Simulation summary

We ran DFT-r2SCAN on orthorhombic Al9BaFe2H2 [Cmmm] and found that its unit cell volume (28 atoms) is 438.2 Å³.
We ran DFT-PBEsol on tetragonal AlIn2N3 [I-4m2] and found that its unit cell volume (12 atoms) is 163.6 Å³ and its volume per atom is 13.63 Å³.
When orthorhombic Co2GaLa [Pmma] is calculated with DFT-PBE, the unit cell volume is 143.8 Å³ and the number of formula units Z is 2.
When Ca4La4IrRu [I4/mmm] is calculated with DFT-PBEsol, the unit cell volume (Z = 2) is 698.1 Å³.
When rhombohedral CsRhSe2 [R-3m] is calculated with WC, the unit cell volume (hexagonal axes, 12 atoms) is 297.2 Å³ and the volume per atom is 24.76 Å³.
When hexagonal AlCuMg3PtY3 [P-6] is calculated with DFT-r2SCAN, the unit cell volume is 200.0 Å³, the number of formula units Z is 1 and the volume per atom is 22.22 Å³.
We ran DFT-r2SCAN on tetragonal Bi4Pd15Zr [P4/mmm] and found that its unit cell volume (Z = 1) is 340.4 Å³.
We ran DFT-r2SCAN on hexagonal BeGe3Ni5 [P6_3/mcm] and found that its unit cell volume is 203.9 Å³ and its number of formula units Z is 2.
We ran DFT-r2SCAN on tetragonal Ag4AuZn5 [P4/mmm] and found that its unit cell volume is 155.1 Å³ and its number of atoms in the cell is 10.
We ran DFT (LDA) on rhombohedral AsGaInN [R3m] and found that its unit cell volume (hexagonal axes) is 440.4 Å³ and its number of atoms in the cell is 24.
We ran DFT-r2SCAN on cubic CW and found that its unit cell volume is 83.53 Å³ and its number of formula units Z is 4.
When hexagonal PbTe [P6_3/mmc] is calculated with DFT-PBEsol, the unit cell volume is 135.9 Å³ and the number of formula units Z is 2.